r2SCAN+rVV10 run on Tl2CdO2 (P-3m1) finished: unit cell volume (5 atoms) = 91.85 Å³, volume per atom = 18.37 Å³
r2SCAN+rVV10 run on Ag2Au2SnSb (P4mm) finished: unit cell volume (6 atoms) = 120.9 Å³
DFT-r2SCAN run on Ga2BiSb (P-4m2) finished: cell volume = 121.6 Å³, number of atoms in the cell = 4, volume per atom = 30.41 Å³
PET-OMAD-S (machine-learned potential) run on dreyerite (bismuth vanadate) finished: volume of the unit cell (Z = 4) = 341.1 Å³
r2SCAN+rVV10 run on SrY4As4 (I4/mmm) finished: cell volume = 498.8 Å³, number of formula units Z = 2, volume per atom = 27.71 Å³
GFN1-xTB (tight binding) run on 1T-niobium disulfide (P-3m1) (remark: doubtful: it relaxed to a cell whose proportions differ from the given one's by over 8%) finished: volume of the unit cell = 46.00 Å³, number of formula units Z = 1
DFT-r2SCAN run on Ba5Ta2Nb2O15 (P-3m1) finished: unit-cell volume = 345.4 Å³, number of atoms in the cell = 24
r2SCAN+rVV10 run on Mn2HfSe4 (P2/c) finished: volume of the unit cell (14 atoms) = 304.9 Å³, volume per atom = 21.78 Å³